DFT results

compound  space group  functional  result
Cd2AsBr  P3m1  DFT-PBE  unit cell volume 133.1 Å³; number of atoms in the cell 4; volume per atom 33.28 Å³
InGaUBr6  P-31c  r²SCAN+U  unit cell volume 690.3 Å³; number of atoms in the cell 18; volume per atom 38.35 Å³
MgGa2Se2STe  P1, #1  DFT-r2SCAN  unit cell volume 185.8 Å³; number of atoms in the cell 7
Ba4ZrTi3O12  I4mm  DFT-r2SCAN  unit cell volume 534.8 Å³; number of formula units Z 2
Pd2Zn  Pnma, #62  DFT-r2SCAN  unit cell volume 172.0 Å³; number of formula units Z 4; volume per atom 14.33 Å³
Sn3PbSe2Te2  Fmm2, #42  r²SCAN+rVV10+SOC  unit cell volume (Z = 4) 977.6 Å³
WPtCu  I4mm, #107  PET-OMat-S (machine-learned potential)  unit cell volume 86.97 Å³; number of atoms in the cell 6; volume per atom 14.49 Å³
Mo3ReS8  P-6m2, #187  PBE+D3(BJ)  unit cell volume (12 atoms) 205.6 Å³
LiP  P21/c  DFT-r2SCAN  unit cell volume (16 atoms) 250.6 Å³
NaInGa2Br8  P-3, #147  r²SCAN+rVV10  unit cell volume (Z = 1) 374.4 Å³; volume per atom 31.20 Å³
Cd2Mg5Hg3S8TeSe  Pm, #6  MACE-MPA-0 (machine-learned potential)  unit cell volume 527.8 Å³; number of atoms in the cell 20; volume per atom 26.39 Å³
Tb6Ni2Hg  Immm, #71  DFT-r2SCAN  unit cell volume (Z = 4) 898.9 Å³
CaHfS3  R32  PET-MAD-S 1.6+D3(BJ) (machine-learned potential)  unit cell volume (hexagonal axes, 30 atoms) 692.2 Å³
Cs3K4Pb8  R-3m, #166  DFT-r2SCAN  unit cell volume (hexagonal axes) 2041 Å³; number of formula units Z 3
CuGaSiSe4  I-4, #82  r²SCAN+rVV10  unit cell volume 311.6 Å³; number of atoms in the cell 14; volume per atom 22.26 Å³
TiMn4Mo  F-43m, #216  TPSS  unit cell volume (24 atoms) 292.7 Å³; volume per atom 12.20 Å³